DFT results

* YNi₃Fe₄O₁₂ in Im3̄: DFT-r2SCAN unit-cell volume (Z = 2) 388.4 Å³, volume per atom 9.710 Å³
* RbLi₂BrCl₂ in Immm: DFT-HSE06 unit-cell volume (12 atoms) 298.1 Å³
* TlSnSbBr₆ in P4₂nm: r²SCAN+rVV10 unit-cell volume 662.8 Å³, number of formula units Z 2
* chalcopyrite MnGeAs₂: B3LYP unit-cell volume 399.2 Å³, number of formula units Z 4
* PrMn₂Ge₂ in I4/mmm: DFT-PBEsol unit-cell volume 166.7 Å³, number of atoms in the cell 10
* Li₈Cd₄Sn₃Pd in Pm3̄m: MACE-MPA-0 (machine-learned potential) unit-cell volume 288.6 Å³, number of atoms in the cell 16
* In4AlP5 in Imm2: MACE-MPA-0 (machine-learned potential) unit-cell volume 507.1 Å³, number of atoms in the cell 20, volume per atom 25.35 Å³
* ScInCS in P3m1: vdW-DF-cx unit-cell volume (Z = 1) 83.17 Å³
* Mo2HfTiO8 in Immm: DFT-PBEsol unit-cell volume (24 atoms) 271.8 Å³
* WIr₃ in Pmmn: DFT-r2SCAN unit-cell volume 115.8 Å³, number of atoms in the cell 8
* W₂Ti₂GeSi₇ in P4mm: r²SCAN+D3(BJ)-ATM unit-cell volume (12 atoms) 164.9 Å³
* ordered In₀.₅Ga₁.₅O₃ in R3: SevenNet-l3i5 (machine-learned potential) unit-cell volume (hexagonal axes, 30 atoms) 324.3 Å³
* CrV2I6 in C2/m: r²SCAN+rVV10 unit-cell volume 580.0 Å³, number of atoms in the cell 18, volume per atom 32.22 Å³
* Al₄TaC₄ in P3̄m1: DFT-PBE unit-cell volume (Z = 2) 207.1 Å³, volume per atom 11.50 Å³
* YPb2TaO6 in P4/mmm: SevenNet-0 (machine-learned potential) unit-cell volume (10 atoms) 151.3 Å³
* B₄NAs₃ in Amm2: DFT-r2SCAN unit-cell volume 187.5 Å³, number of formula units Z 2
* SbCH₃Cl₂ in Pm: r²SCAN+rVV10 unit-cell volume (7 atoms) 165.3 Å³
* In₂AlGaN₂Sb₂ in Pm: DFT (LDA) unit-cell volume 169.6 Å³, number of atoms in the cell 8, volume per atom 21.19 Å³
* SrZn₄O₅ in C2/m: DFT-PBEsol unit-cell volume (20 atoms) 227.2 Å³
* PbHfO₃ in Amm2: DFT (LDA) unit-cell volume (10 atoms) 138.2 Å³
* Pd3Pt3CoAl2 in Cm: DFT-r2SCAN unit-cell volume 257.8 Å³, number of atoms in the cell 18, volume per atom 14.32 Å³
* Ge₄SeS₃ in Cm: rev-vdW-DF2 unit-cell volume 385.5 Å³, number of formula units Z 2
* La₃ZnInS₇ in P6₃: r²SCAN+rVV10 unit-cell volume (Z = 2) 572.2 Å³
* GdSnS in P4/nmm: MACE-MPA-0 (machine-learned potential) unit-cell volume 178.4 Å³, number of atoms in the cell 6